At the r²SCAN level, SrLaAuZn (F-43m) shows a states at the Fermi level of 0.67 per eV per atom. According to r²SCAN, the Pt-In compound Pt<sub>7</sub>In (Fm-3m, no. 225) has a states at the Fermi level of 1.21 per eV per atom.